| Formula | Symmetry | System | Method | Remark | Result |
|---|---|---|---|---|---|
| Ni$_2$GeSi | P2$_1$/m | dilute As solute | r2SCAN meta-GGA | it replaces Si; with a chemical potential of -0.53 eV for the replaced atom | E$_{sol}$ relative to the pure solute element 0.07 eV |
| NiPd2Te2 | Ibam | dilute V solute | r2SCAN meta-GGA | it replaces Pd; with a chemical potential of -0.42 eV for the replaced atom | E$_{sol}$ relative to the pure solute element -0.61 eV |
| CrNiP | Pnma | dilute Cu solute | r2SCAN meta-GGA | it replaces Cr; with a chemical potential of -0.87 eV for the replaced atom | E$_{sol}$ relative to the pure solute element 0.12 eV |
| Y3Pd2Si3 | Cmcm | dilute P solute | r2SCAN meta-GGA | it replaces Si; with a chemical potential of -1.31 eV for the replaced atom | E$_{sol}$ relative to the pure solute element -2.44 eV |
| Zr$_3$Ge | P4$_2$/n | dilute P solute | r2SCAN meta-GGA | it replaces Ge; with a chemical potential of -2.42 eV for the replaced atom | E$_{sol}$ relative to the pure solute element -3.80 eV |
| TaN | P$\bar{6}$2m | dilute Rh solute | r2SCAN meta-GGA | it replaces Ta; with a chemical potential of -1.69 eV for the replaced atom | E$_{sol}$ relative to the pure solute element 2.40 eV |
| Ba$_2$Nb$_5$O$_9$ | P4/mmm | dilute Sb solute | r2SCAN meta-GGA | it replaces Nb; with a chemical potential of -0.64 eV for the replaced atom | E$_{sol}$ relative to the pure solute element 3.45 eV |
| Cu$_3$Al | Pmmn | dilute W solute | r2SCAN meta-GGA | it replaces Cu; with a chemical potential of -0.07 eV for the replaced atom | E$_{sol}$ relative to the pure solute element 1.81 eV |
| Eu$_3$InO | Pm$\bar{3}$m | dilute Te solute | r2SCAN+rVV10 | it replaces In; with a chemical potential of -1.59 eV for the replaced atom | E$_{sol}$ relative to the pure solute element -4.06 eV |
| Ag | Fm$\bar{3}$m | dilute Cr solute | r2SCAN meta-GGA | it replaces Ag | E$_{sol}$ relative to the pure solute element 0.70 eV; dissolution enthalpy under solute-saturated conditions 0.70 eV; volume change -0.6 Å³ per solute atom; magnetic moment m of the solute 4.0 μB |
| MnB$_4$ | Pnnm | dilute Te solute | r2SCAN meta-GGA | it replaces B; with a chemical potential of -0.09 eV for the replaced atom | E$_{sol}$ relative to the pure solute element 8.83 eV |
| Nb$_2$PdS$_6$ | C2/m | dilute Co solute | r2SCAN+rVV10 | it replaces Pd; with a chemical potential of -0.91 eV for the replaced atom | E$_{sol}$ relative to the pure solute element -0.46 eV |
| Sr2CuMnO3S | P4/nmm | dilute Y solute | r2SCAN meta-GGA | it replaces Sr; with a chemical potential of -4.26 eV for the replaced atom | E$_{sol}$ relative to the pure solute element -6.08 eV |
| MnGaGe | P4/nmm | dilute P solute | r2SCAN meta-GGA | it replaces Ge; with a chemical potential of 0.0 eV for the replaced atom | E$_{sol}$ relative to the pure solute element -0.42 eV |
| hexagonal close-packed Ru | - | dilute Al solute | r2SCAN meta-GGA | it replaces Ru | E$_{sol}$ relative to the pure solute element -0.68 eV; dissolution enthalpy under solute-saturated conditions 0.75 eV; volume change 0.7 Å³ per solute atom; strongest impurity–vacancy binding energy (vacancy on a neighbouring site) 0.21 eV |
| Cu3Ti-type Cu$_3$Sn | - | dilute Ga solute | r2SCAN meta-GGA | it replaces Sn; with a chemical potential of 0.0 eV for the replaced atom | E$_{sol}$ relative to the pure solute element -0.37 eV |
| fluorite-type CoSi$_2$ | - | dilute V solute | r2SCAN meta-GGA | it replaces Si; with a chemical potential of -0.25 eV for the replaced atom | E$_{sol}$ relative to the pure solute element -0.17 eV |
| HfTe$_5$ | Cmcm | dilute Zr solute | r2SCAN+rVV10 | it replaces Hf; with a chemical potential of -3.02 eV for the replaced atom | E$_{sol}$ relative to the pure solute element -3.43 eV |
| TaW7 | P4/mmm | dilute Cu solute | r2SCAN meta-GGA | it replaces W; with a chemical potential of 0.0 eV for the replaced atom | E$_{sol}$ relative to the pure solute element 1.83 eV |
| MnAl$_6$ | Cmcm | dilute Au solute | r2SCAN meta-GGA | it replaces Al; with a chemical potential of 0.0 eV for the replaced atom | E$_{sol}$ relative to the pure solute element -0.42 eV |
| PrAs | Fm-3m | dilute Hf solute | r2SCAN+rVV10 | it replaces Pr; with a chemical potential of -3.55 eV for the replaced atom | E$_{sol}$ relative to the pure solute element -2.09 eV |
| V$_5$Se$_4$ | C2/m | dilute Sn solute | r2SCAN meta-GGA | it replaces Se; with a chemical potential of -2.12 eV for the replaced atom | E$_{sol}$ relative to the pure solute element 0.64 eV |